First-principles data

SOGGA gives LaPdGa3 (space group I4mm, #107) (remark: without LO-TO splitting) a highest zone-center phonon frequency of 230 cm-1. r2SCAN+DMFT at 600 K with no U on the anions and a fixed double counting, paramagnetic, from the conductivity under 0.5 eV predicts that Li7Mn4As6 (space group Pmm2, #25) (double counting: fixed, bands: r2scan, kelvin: 600, wavelength: 5000) has a plasma energy of the conductivity under 0.5 eV by DMFT of 2.30 eV.